- ordered Ba<sub>0.5</sub>Sr<sub>0.5</sub>TiO<sub>3</sub> (No. 225): PET-OMAD-S+D3(BJ) (machine-learned potential) volume of the unit cell 477.1 Å³, number of atoms in the cell 40
- orthorhombic Ca<sub>2</sub>Si (No. 62): PBE+D3(BJ) volume of the conventional unit cell (12 atoms) 323.4 Å³, volume per atom 26.95 Å³
- Mg<sub>2</sub>PSb<sub>3</sub> (No. 36): r²SCANh unit cell volume 743.6 Å³, number of formula units Z 4
- MgPt<sub>8</sub> (No. 139): DFT (PBEsol) cell volume (Z = 2) 269.5 Å³
- perovskite KCuF3 (I4/mcm): r²SCAN+U unit cell volume (Z = 4) 266.6 Å³, volume per atom 13.33 Å³
- GePbCSn (R3m): PET-OMAD-S (machine-learned potential) unit cell volume (hexagonal axes, Z = 3) 265.1 Å³, volume per atom 22.10 Å³
- ordered Sn<sub>0.5</sub>Si<sub>0.5</sub>HfO<sub>4</sub> (No. 65): PET-OMAD-S (machine-learned potential) cell volume (24 atoms) 267.0 Å³, volume per atom 11.13 Å³
- Pt (No. 225): DFT (PBE) volume of the conventional unit cell (4 atoms) 62.46 Å³
- ordered Si<sub>0.5</sub>Ge<sub>2.5</sub>P<sub>4</sub> (No. 6): DFT (PBE) volume of the conventional unit cell 328.6 Å³, number of atoms in the cell 14, volume per atom 23.47 Å³
- alpha-BeCl<sub>2</sub> (No. 72): r2SCAN meta-GGA cell volume V (12 atoms) 284.5 Å³
- Ba<sub>5</sub>Sb<sub>2</sub>OTe (No. 123): HSE06 hybrid DFT conventional cell volume 346.4 Å³, number of formula units Z 1
- Na<sub>2</sub>BaSnBr<sub>6</sub> (No. 146): vdW-DF unit cell volume (hexagonal axes) 1097 Å³, number of formula units Z 3
- BaSr3Zr4O12 (Amm2): MACE-MPA-0 (machine-learned potential) unit cell volume 586.1 Å³, number of atoms in the cell 40
- In<sub>5</sub>GaSe<sub>6</sub> (No. 8): r²SCAN+D3(BJ) unit-cell volume (24 atoms) 688.9 Å³
- Ag3Pd (Pm-3m): MACE-MPA-0 (machine-learned potential) unit cell volume 68.96 Å³, number of formula units Z 1
- ordered In<sub>0.5</sub>Ga<sub>0.5</sub>As<sub>0.25</sub>P<sub>0.75</sub> (No. 160): r2SCAN meta-GGA unit cell volume (hexagonal axes) 571.8 Å³, number of atoms in the cell 24